First-principles data

| crystal | space group | system | theory | remark | result |
|---|---|---|---|---|---|
| CsAlF4 | P-62m | - | r2SCAN | signs depend on the cell's orientation | electrooptic constant r<sub>11</sub> -1.48 pm/V |
| Al<sub>2</sub>Se<sub>2</sub>Te | I4<sub>1</sub>md, no. 109 | at 8 GPa | HSE06 | - | calculated bandgap 2.71 eV |
| orthorhombic Pt<sub>2</sub>Ge<sub>3</sub>(001)/cubic cadmium oxide (100) junction | - | - | r2SCAN+rVV10 | - | shortest distance across the interface 1.88 Å; interface dipole potential 1.18 eV |
| yttrium orthoaluminate perovskite | - | - | r2SCAN | - | constant-volume specific heat (Cv, 298 K) 0.548 J/(g K) |
| Pt<sub>3</sub>AlB | R-3c, no. 167 | - | r2SCAN | - | bare intraband plasma frequency ħω_p 5.09 eV; minimum unscreened ħω_p over polarizations 4.83 eV; lowest volume plasmon energy E<sub>p</sub> 16.52 eV; solar absorptivity of the opaque material 49 %; T<sub>vis</sub> of a 10 nm film 21 %; spectral extent of optical hyperbolicity 0.00 eV |
| Ta4Mo2RuCo | R-3m | Ti substituting for Mo, 1 in 8 | HSE06 | - | electronic density of states near the Fermi level (within about 0.4 eV) 0.312 states/eV per atom; degree of spin polarisation around E<sub>F</sub> 12.47 %; cell spin magnetic moment 8.602 μB; highest spin magnetic moment among all atomic sites 1.894 μB |
| TaMn<sub>2</sub>Pt | P4/mmm, no. 123 | - | r2SCAN | - | net magnetization 1.23 Bohr magnetons per atom |
| Rh2ZnIn | P4/mmm | - | r2SCAN | metallic, and in good metals electrons carry most of the heat | Wiedemann–Franz electronic thermal conductivity at 300 K 190 W/(m K); ratio of bulk modulus to shear modulus 2.23; longitudinal acoustic velocity 5.20 km/s; transverse sound velocity 2.75 km/s; average sound velocity 3.08 km/s; Debye temperature 372 K; κ<sub>ph</sub>,min 0.98 W/(m K) |
| Au3P11 | Cm | - | HSE06 | - | calculated bandgap 1.08 eV |
| Rb<sub>2</sub>AuSb | Cmcm, no. 63 | - | HSE06 | - | calculated direct band gap 1.67 eV; calculated band-gap energy (incl. SOC) 1.60 eV; calculated minimum vertical band gap in the presence of SOC 1.60 eV |
| NbCrCo | Amm2, no. 38 | - | r2SCAN | - | μ_0M_s 0.53 T; Fermi-level spin polarization -9 % |
| BiSbTe<sub>2</sub>S | P2/m, no. 10 | - | PET-MAD-S 1.6+D3(BJ) (machine-learned potential) | - | lowest Γ-point phonon frequency excluding acoustic modes (imaginary reported as negative) 39.35 cm-1 |
| ZnSb<sub>2</sub>O<sub>6</sub> (zinc antimonate) | P-31m, no. 162 | - | r2SCAN | - | V<sub>zz</sub>(Zn) 0.22 ×10²¹ V/m²; electric field gradient asymmetry η at the zinc nucleus 0.00; magnitude of e²qQ/h at the Zn site 0.636 MHz; highest zero-field quadrupole resonance frequency of the Zn nuclei 0.191 MHz; V<sub>zz</sub>(Sb) 6.28 ×10²¹ V/m²; electric field gradient asymmetry η at the antimony nucleus 0.00 |
| SrGe<sub>3</sub>Si<sub>4</sub> | P-3m1, no. 164 | - | r2SCAN | - | K<sub>0</sub> 72 GPa |
| K3Na2InBr6 | C2/m | - | r2SCAN+rVV10 shifted to the HSE06 gap | - | b-axis refractive index at 589 nm 1.82; principal refractive index at 589 nm (34° from a) 1.82; refractive index at 46° from [001] at a wavelength of 589 nm 1.84 |
| Fe-langasite Sr<sub>3</sub>Fe<sub>3</sub>NbSi<sub>2</sub>O<sub>14</sub> | - | - | r2SCAN+U | - | specific heat (300 K) 0.531 J/(g K) |
| CsLaO<sub>2</sub> | P6<sub>3</sub>/mmc, no. 194 | - | HSE06 | - | calculated bandgap 4.26 eV |
| YIr<sub>2</sub>Ga<sub>5</sub> | Immm, no. 71 | - | r2SCAN | - | 450 nm reflectance 51 %; 550 nm reflectance 55 %; 633 nm reflectance 52 %; 650 nm reflectance 52 % |
| magnesium hydroxide/palladium diselenide van der Waals heterostructure | - | - | r2SCAN+rVV10 with HSE06 band edges | - | ΔE<sub>c</sub> (Mg(OH)<sub>2</sub> relative to PdSe<sub>2</sub>) 2.64 eV |
| TiFeIrAl | F-43m, no. 216 | boron substitutional on aluminum, defect formation energy minimized over growth conditions | r2SCAN with HSE06 band edges | - | E<sub>form</sub> at the VBM (q = 0) 2.89 eV |
| TlScS<sub>2</sub> | P6<sub>3</sub>/mmc, no. 194 | - | HSE06 + SOC | - | n<sub>i</sub> at 900 K 4.4e+16 per cm³ |
| TlMgRu<sub>2</sub>O<sub>8</sub> | C2/m, no. 12 | - | r2SCAN | - | Ru–O nearest-neighbor distance 1.73 Å; Mg–O nearest-neighbor distance 2.04 Å; Tl–O nearest-neighbor distance 2.79 Å |
| Si<sub>2</sub>Te | Cmcm, no. 63 | - | HSE06 + SOC | - | ratio of c-axis electrical conductivity to relaxation time at 300 K without doping 0.37 ×10¹⁸ per Ω m s; ratio of c-axis electrical conductivity to relaxation time at 600 K without doping 1.3 ×10¹⁸ per Ω m s; ratio of c-axis electrical conductivity to relaxation time at 900 K without doping 2.7 ×10¹⁸ per Ω m s |
| Ba3Zn2Sn3 | Cmcm | - | r2SCAN | - | average volume per atom 33.7 A^3/atom |
| Ba<sub>5</sub>P<sub>5</sub>I<sub>3</sub> | C2/m, no. 12 | - | r2SCAN+rVV10 | - | N_5d(E<sub>F</sub>) of Ba in states/(eV·Ba atom) 0.095; N_3p(E<sub>F</sub>) of P in states/(eV·P atom) 0.25; N_5p(E<sub>F</sub>) of I in states/(eV·I atom) 0.007 |
| Ac5Ru2O12 | C2/m | - | r2SCAN | - | hole effective mass along the b axis 0.99 m_0; hole effective mass m<sub>h</sub>* at 6° from [001] 39 m_0 |
| Ba<sub>2</sub>V<sub>2</sub>Te<sub>2</sub>O<sub>11</sub> | P2<sub>1</sub>/m, no. 11 | at the r²SCAN equilibrium geometry | DD-r2SCANH with spin-orbit coupling | - | calculated bandgap 5.68 eV |
| C<sub>10</sub>H<sub>10</sub>F<sub>6</sub>N<sub>2</sub>Ti | Ibam, no. 72 | - | r2SCAN + SOC | - | valence-band spin splitting Δ<sub>v</sub> 0.00 meV; spin-splitting coefficient α<sub>VB</sub> 0.00 eV Å; energy separation of the spin-split conduction bands 0.00 meV; CB spin-splitting coefficient α 0.00 eV Å |
| AgZn2GaO4 | I-42m | electrons | HSE06 + SOC | - | S at carrier concentration 1e+18 cm⁻³ and T = 900 K -461 μV/K; S at carrier concentration 1e+19 cm⁻³ and T = 900 K -267 μV/K; S at carrier concentration 1e+20 cm⁻³ and T = 900 K -104 μV/K |
| Mg<sub>2</sub>RuGa<sub>3</sub> | Cmcm, no. 63 | - | r2SCAN | - | worst-axis ρ<sub>0λ</sub> 19.9 ×10⁻¹⁶ Ω m² |
| CuScW<sub>2</sub>O<sub>8</sub> | C2/c, no. 15 | - | HSE06 | - | calculated direct band gap 2.04 eV; calculated band-gap energy (incl. SOC) 1.85 eV; calculated minimum vertical band gap in the presence of SOC 2.01 eV |
| TiNb<sub>6</sub>Mo<sub>3</sub> | P2<sub>1</sub>/m, no. 11 | - | r2SCAN | - | N_3d(E<sub>F</sub>) of Ti in states/(eV·Ti atom) 1.39; N_4d(E<sub>F</sub>) of Nb in states/(eV·Nb atom) 0.76; N_4d(E<sub>F</sub>) of Mo in states/(eV·Mo atom) 0.62 |